Cs$_2$H$_2$S (space group C2/c) was studied in B1WC, where its calculated min. direct gap equals 3.999 eV. Cd5PbS5Te (space group P3m1) was studied in PBEsol (remark: doubtful: the gap is so narrow that the bands may be crossed or inverted), where its calculated min. direct gap equals 0.090 eV. Within GFN1-xTB (tight binding), W$_2$Mo$_2$S$_7$Se (space group P3m1) (biaxially strained by +1.5% in the (0001) plane) (remark: doubtful: it relaxed to a cell whose proportions differ from the given one's by over 8%) is found to have a calculated min. direct gap of 0.657 eV. Within DD-RSH-CAM, Sr$_2$Ca$_2$Bi$_2$S (space group I4/mmm) is found to have a calculated min. direct gap of 1.205 eV. Cs$_2$LiSbBr$_6$ (space group Fm-3m) was studied in PBEsol, where its calculated min. direct gap equals 2.705 eV. Within PBEsol, BaGaBO$_3$F$_2$ (space group P6$_3$/m) is found to have a calculated min. direct gap of 5.541 eV. The (11-20) surface of Pb4SnS4Te (space group R3m) (8.5 Å film) was studied in r2SCAN (remark: doubtful: the cells may differ in a second way, such as a distortion that only some of them made, so their differences needn't come from the stated change), where its calculated min. direct gap equals 1.358 eV. Within HSE03, LaAlRu$_2$O$_6$ (space group R3) is found to have a calculated min. direct gap of 1.421 eV. C18H12N4 (space group P-1) (at 2 GPa) was studied in r2SCAN+D3(BJ), where its calculated min. direct gap equals 1.429 eV. orthorhombic potassium metaniobate was studied in B3PW91, where its calculated min. direct gap equals 4.538 eV. ScTaS$_4$ (space group P2/m) (biaxially strained by +0.8% in the (100) plane) was studied in r2SCAN+D3(BJ), where its calculated min. direct gap equals 0.438 eV. Zn$_4$SeTe$_2$S (space group Cm) was studied in HSE06, where its calculated min. direct gap equals 1.834 eV and its harmonic mean of the directional hole effective masses equals 0.356 m_0.